crystal & symmetry & system & theory & surface ionization energy [eV] \\
\hline
calcium cobalt fluoride CaCo$_{2}$F$_{6}$ & P$\bar{3}$1m & (10$\bar{1}$1) surface plane, terminated by F over F and Co, from the bulk band edges & r2SCAN+U & 6.9 \\
BeAl$_{2}$O$_{4}$ (beryllium aluminium oxide) & Fd$\bar{3}$m & (100) surface plane & DFT-r2SCAN & 6.5 \\
strontium indium selenide SrIn$_{2}$Se$_{4}$ & Fddd & (010) surface plane, terminated by a half-occupied layer of Sr over Se, In$_{2}$Se$_{2}$, Se, Sr and Se, from the bulk band edges & r2SCAN+rVV10 & 4.8 \\
Ba5Sb4 & Cmce & (001) surface, 18.0 Å film & DFT-PBEsol & 2.5 \\
lithium barium ruthenium oxide LiBa$_{2}$RuO$_{6}$ & Fm$\bar{3}$m & (110) surface plane, 11.3 Å film & DFT-HSE06 & 6.1 \\
magnesium indium tin nitride MgIn$_{2}$SnN$_{4}$ & Pmn2$_{1}$ & (110) surface plane & DFT-r2SCAN & 5.2 \\
Sr$_{2}$GaAsSe$_{5}$ & Cmc2$_{1}$ & (100) surface plane, terminated by Sr$_{2}$GaAsSe$_{5}$ over Sr$_{2}$GaAsSe$_{5}$, from the bulk band edges & r2SCAN+rVV10 & 4.8 \\
intermetallic BaCaZnBi$_{2}$ & Cmc2$_{1}$ & (100) surface plane, 9.5 Å film & DFT (LDA) & 3.4 \\
strontium manganese oxide Sr$_{2}$Mn$_{2}$O$_{5}$ & Pbam & (100) surface plane, terminated by a half-occupied layer of O over O and SrO, from the bulk band edges & DFT-HSE06 & 6.3 \\
La2ZnVO6 & R-3 & (11-20) surface, 8.4 Å film & DFT-PBEsol & 3.7 \\
Zn2TiO4 & Imma & (001) surface, ending in Ti2O4 over Zn, from the bulk band edges & DFT-HSE06 & 7.0 \\
yttrium silver selenide YAgSe$_{2}$ & P$\bar{4}$2$_{1}$m & (110) surface plane, terminated by a half-occupied layer of Ag over Se, from the bulk band edges & DFT-r2SCAN & 5.6 \\